DFT results

r2SCAN run on ErMgSn [I4/mmm, #139] finished: absorption cross section per unit volume of a small sphere in water from 400 to 700 nm = 14 μm²/μm³, absorption cross section per unit volume of a small sphere in water from 700 to 1350 nm = 7.0 μm²/μm³
r2SCAN+rVV10 run on Ba5Au2N2 [C2/m, #12] finished: absorption cross section per unit volume of a small sphere in water from 400 to 700 nm = 22 μm²/μm³, absorption cross section per unit volume of a small sphere in water from 700 to 1350 nm = 9.4 μm²/μm³
r2SCAN run on Zr5Si2Te2 [Cmce, #64] finished: absorption cross section per unit volume of a small sphere in water from 400 to 700 nm = 16 μm²/μm³, absorption cross section per unit volume of a small sphere in water from 700 to 1350 nm = 5.6 μm²/μm³
r2SCAN run on MgTiPd2Ga2 [P-3m1, #164] finished: absorption cross section per unit volume of a small sphere in water from 400 to 700 nm = 15 μm²/μm³, absorption cross section per unit volume of a small sphere in water from 700 to 1350 nm = 7.0 μm²/μm³